ScCo4Sn2Ge4 (I-42m) was studied in DFT (r2SCAN), where its volume of the conventional unit cell (Z = 2) equals 349.5 Å³.
ZrWN2 (P-6m2) was studied in SevenNet-0 (machine-learned potential), where its cell volume V equals 52.65 Å³, its number of formula units Z equals 1 and its volume per atom equals 13.16 Å³.
Within PET-MAD-S 1.6 (machine-learned potential), Sn2PbGe2STe4 (P1) is found to have a cell volume V of 311.1 Å³, a number of formula units Z of 1 and a volume per atom of 31.11 Å³.
GaAlO3 (R3c) was studied in DFT-PBE, where its volume of the conventional unit cell (hexagonal axes, Z = 6) equals 283.5 Å³.